Calculated properties

Compound, Space group, Theory, Result
C6H4O2NCl, #2, r2SCAN+rVV10, mean Bader atomic volume of carbon 8.6 Å3; mean Bader atomic volume of hydrogen 5.0 Å3; mean Bader atomic volume of oxygen 16.8 Å3; mean Bader atomic volume of nitrogen 13.8 Å3; mean Bader atomic volume of chlorine 28.9 Å3
C5H9Cl2O3V, #15, r2SCAN+rVV10, mean Bader atomic volume of vanadium 7.3 Å3; mean Bader atomic volume of hydrogen 6.4 Å3; mean Bader atomic volume of carbon 7.8 Å3; mean Bader atomic volume of oxygen 14.2 Å3; mean Bader atomic volume of chlorine 28.9 Å3
SnW(PO4)2, #12, r2SCAN+U, mean Bader atomic volume of tin 20.6 Å3; mean Bader atomic volume of tungsten 11.1 Å3; mean Bader atomic volume of phosphorus 2.9 Å3; mean Bader atomic volume of oxygen 15.2 Å3
La6NiRhIn2, #2, r²SCAN, mean Bader atomic volume of lanthanum 27.9 Å3; mean Bader atomic volume of nickel 23.7 Å3; mean Bader atomic volume of rhodium 28.4 Å3; mean Bader atomic volume of indium 51.7 Å3
KTl2CeBr6, #14, r2SCAN+U, mean Bader atomic volume of potassium 22.2 Å3; mean Bader atomic volume of thallium 34.3 Å3; mean Bader atomic volume of cerium 21.0 Å3; mean Bader atomic volume of bromine 43.1 Å3
PH4Br, #129, r2SCAN+rVV10, mean Bader atomic volume of phosphorus 8.7 Å3; mean Bader atomic volume of hydrogen 8.0 Å3; mean Bader atomic volume of bromine 35.5 Å3
Tl2MoCl6, #139, r2SCAN+U+rVV10, mean Bader atomic volume of thallium 29.6 Å3; mean Bader atomic volume of molybdenum 12.1 Å3; mean Bader atomic volume of chlorine 27.2 Å3
TaNi2Cu, #59, r²SCAN, mean Bader atomic volume of tantalum 12.9 Å3; mean Bader atomic volume of nickel 12.3 Å3; mean Bader atomic volume of copper 11.7 Å3
Tl3AgTe2, #14, r2SCAN+rVV10, mean Bader atomic volume of thallium 29.7 Å3; mean Bader atomic volume of silver 21.3 Å3; mean Bader atomic volume of tellurium 36.6 Å3
Nb3V5Ir4B8, #6, r²SCAN, mean Bader atomic volume of niobium 11.7 Å3; mean Bader atomic volume of vanadium 8.8 Å3; mean Bader atomic volume of iridium 17.6 Å3; mean Bader atomic volume of boron 8.4 Å3
SrFePtO6, #149, r²SCAN, mean Bader atomic volume of strontium 17.6 Å3; mean Bader atomic volume of iron 6.2 Å3; mean Bader atomic volume of platinum 12.1 Å3; mean Bader atomic volume of oxygen 13.9 Å3
SnP4O12, #15, r²SCAN, mean Bader atomic volume of tin 9.5 Å3; mean Bader atomic volume of phosphorus 2.9 Å3; mean Bader atomic volume of oxygen 16.2 Å3
Y2Co, C2/m, r²SCAN, mean Bader atomic volume of yttrium 23.4 Å3; mean Bader atomic volume of cobalt 29.6 Å3
SrPb5Se6, #12, r2SCAN+rVV10, mean Bader atomic volume of strontium 19.4 Å3; mean Bader atomic volume of lead 25.8 Å3; mean Bader atomic volume of selenium 33.8 Å3
Cu2ZnO4, #88, r²SCAN, mean Bader atomic volume of copper 8.4 Å3; mean Bader atomic volume of zinc 8.9 Å3; mean Bader atomic volume of oxygen 10.5 Å3
Ti6VO12, #2, r2SCAN+U, mean Bader atomic volume of titanium 7.6 Å3; mean Bader atomic volume of vanadium 8.0 Å3; mean Bader atomic volume of oxygen 11.7 Å3
D03 LaMg3, -, r²SCAN, mean Bader atomic volume of lanthanum 31.6 Å3; mean Bader atomic volume of magnesium 24.6 Å3
Sc(OH)I2·5H2O, #2, r2SCAN+rVV10, mean Bader atomic volume of scandium 8.5 Å3; mean Bader atomic volume of oxygen 17.7 Å3; mean Bader atomic volume of hydrogen 2.4 Å3; mean Bader atomic volume of iodine 52.8 Å3
Fe3CuAl4, P4/mmm, r²SCAN, mean Bader atomic volume of iron 18.1 Å3; mean Bader atomic volume of copper 17.3 Å3; mean Bader atomic volume of aluminum 6.9 Å3
TiRhZn6, #187, r²SCAN, mean Bader atomic volume of titanium 11.1 Å3; mean Bader atomic volume of rhodium 17.7 Å3; mean Bader atomic volume of zinc 13.8 Å3
C12H14N6Ni, #2, r2SCAN+rVV10, mean Bader atomic volume of nickel 11.6 Å3; mean Bader atomic volume of carbon 10.3 Å3; mean Bader atomic volume of nitrogen 18.9 Å3; mean Bader atomic volume of hydrogen 5.0 Å3
NpSi, #62, r²SCAN, mean Bader atomic volume of neptunium 23.7 Å3; mean Bader atomic volume of silicon 21.5 Å3
TlThSe2Cl, #11, r2SCAN+rVV10, mean Bader atomic volume of thallium 31.7 Å3; mean Bader atomic volume of thorium 21.9 Å3; mean Bader atomic volume of selenium 35.9 Å3; mean Bader atomic volume of chlorine 36.2 Å3
Ba2CrO4, #62, r2SCAN+U, mean Bader atomic volume of barium 23.8 Å3; mean Bader atomic volume of chromium 8.2 Å3; mean Bader atomic volume of oxygen 15.7 Å3
Cs2RbMo3F12, #166, r2SCAN+U, mean Bader atomic volume of cesium 39.5 Å3; mean Bader atomic volume of rubidium 25.1 Å3; mean Bader atomic volume of molybdenum 13.0 Å3; mean Bader atomic volume of fluorine 16.4 Å3
La3Pt2Ge4, C2/m, r²SCAN, mean Bader atomic volume of lanthanum 22.3 Å3; mean Bader atomic volume of platinum 25.1 Å3; mean Bader atomic volume of germanium 21.8 Å3
ScZrRhZn, #216, r²SCAN, mean Bader atomic volume of scandium 10.8 Å3; mean Bader atomic volume of zirconium 15.0 Å3; mean Bader atomic volume of rhodium 26.3 Å3; mean Bader atomic volume of zinc 19.0 Å3
Zr2Ti3Ni4, P21/c, r²SCAN, mean Bader atomic volume of zirconium 14.7 Å3; mean Bader atomic volume of titanium 11.0 Å3; mean Bader atomic volume of nickel 19.0 Å3
Ti4CSe5, C2/m, r²SCAN, mean Bader atomic volume of titanium 9.5 Å3; mean Bader atomic volume of carbon 15.2 Å3; mean Bader atomic volume of selenium 26.3 Å3
Cs2HoTmSe4, #10, r2SCAN+rVV10, mean Bader atomic volume of cesium 36.2 Å3; mean Bader atomic volume of holmium 16.2 Å3; mean Bader atomic volume of thulium 15.4 Å3; mean Bader atomic volume of selenium 36.4 Å3
Cs2HfCl4F2, #12, r2SCAN+rVV10, mean Bader atomic volume of cesium 36.7 Å3; mean Bader atomic volume of hafnium 10.8 Å3; mean Bader atomic volume of chlorine 32.9 Å3; mean Bader atomic volume of fluorine 18.2 Å3
La2MgPd3Ga4, P-4m2, r²SCAN, mean Bader atomic volume of lanthanum 22.6 Å3; mean Bader atomic volume of magnesium 6.9 Å3; mean Bader atomic volume of palladium 23.8 Å3; mean Bader atomic volume of gallium 19.8 Å3